Calculated properties

Formula; Space group; Case; Functional; Density of states within about 0.2 eV of the Fermi level [states/eV per atom]
tetragonal Co₂HfSi₂ (1 0 0); I4/mmm; 5.5 Å film; PBE; 0.980